Within r2SCAN, ScAl3 [R-3m] is found to have a resistivity temperature coefficient α at room temperature of 0.40 % per K, a specific electrical resistance at 77 K of 1.3 μΩ·cm, a lowest 8 nm nanowire resistivity among the three axes at room temperature of 33 μΩ·cm, a current-weighted average electron MFP ⟨ℓ⟩ at room temperature of 15 nm, a τ_Drude (300 K) of 20 fs and a Wiedemann–Franz estimate of κe at room temperature of 51 W m⁻¹ K⁻¹. Within PBEsol + spin-orbit coupling, Pt2Ta [Cmcm] is found to have a resistivity temperature coefficient α at room temperature of 0.35 % per K, a specific electrical resistance at 77 K of 5.5 μΩ·cm, a lowest 8 nm nanowire resistivity among the three axes at room temperature of 40 μΩ·cm, a current-weighted average electron MFP ⟨ℓ⟩ at room temperature of 7.0 nm, a τ_Drude (300 K) of 12 fs and a Wiedemann–Franz estimate of κe at room temperature of 27 W m⁻¹ K⁻¹. Within r2SCAN, SrCuSn2 [Cmcm] is found to have a resistivity temperature coefficient α at room temperature of 0.34 % per K, a specific electrical resistance at 77 K of 5.0 μΩ·cm, a lowest 8 nm nanowire resistivity among the three axes at room temperature of 36 μΩ·cm, a current-weighted average electron MFP ⟨ℓ⟩ at room temperature of 9.0 nm, a τ_Drude (300 K) of 9.4 fs and a Wiedemann–Franz estimate of κe at room temperature of 31 W m⁻¹ K⁻¹. eta-AuSn4 [Ccce] was studied in PBEsol + spin-orbit coupling, where its resistivity temperature coefficient α at room temperature equals 0.34 % per K, its specific electrical resistance at 77 K equals 6.8 μΩ·cm, its lowest 8 nm nanowire resistivity among the three axes at room temperature equals 43 μΩ·cm, its current-weighted average electron MFP ⟨ℓ⟩ at room temperature equals 5.4 nm, its τ_Drude (300 K) equals 5.9 fs and its Wiedemann–Franz estimate of κe at room temperature equals 24 W m⁻¹ K⁻¹.